Q: What does DFT (r2SCAN) give for Al(AsF6)F2 in C2/m, No. 12?
A: The density is 3.47 g/cc, the decomposition energy ΔEd (compound minus competing phases) is 39 meV per atom and the cohesive energy is 4.19 eV per atom.

Q: What does DFT (r2SCAN) give for Fe10GaB3 in Fm-3m, No. 225?
A: The density is 7.31 g/cc, the decomposition energy ΔEd (compound minus competing phases) is 103 meV per atom, the cohesive energy is 4.95 eV per atom and the total DOS at the Fermi energy is 0.41 per eV per atom.

Task: estimate the DFT (r2SCAN) result for YZr4N4 in I4/m, No. 87.
Answer: density 6.71 g/cc, decomposition energy ΔEd (compound minus competing phases) 37 meV per atom, cohesive energy 6.85 eV per atom and total DOS at the Fermi energy 0.33 per eV per atom

Task: estimate the DFT (r2SCAN) result for Zr2CoSi2 in C2/m.
Answer: density 6.18 g/cc, decomposition energy ΔEd (compound minus competing phases) -7 meV per atom, cohesive energy 5.98 eV per atom and total DOS at the Fermi energy 0.37 per eV per atom

Task: estimate the r2SCAN+U result for K14Ni8Sn9O32 in P1, No. 1.
Answer: density 5.07 g/cc and decomposition energy ΔEd (compound minus competing phases) 33 meV per atom

Task: estimate the DFT (PBEsol) result for PuGa in Pm-3m, No. 221.
Answer: density 12.33 g/cc, mean nearest-neighbour distance 3.017 angstrom, cell parameter a 3.483 angstrom and closest interatomic contact involving gallium 3.017 angstrom

Q: What does DFT (r2SCAN) give for Co5GaB2 in Immm?
A: The density is 8.13 g/cc.

Task: estimate the DFT (r2SCAN) result for W2CrCu3 in P4mm, No. 99.
Answer: density 12.48 g/cc, decomposition energy ΔEd (compound minus competing phases) 72 meV per atom, cohesive energy 5.11 eV per atom and total DOS at the Fermi energy 0.32 per eV per atom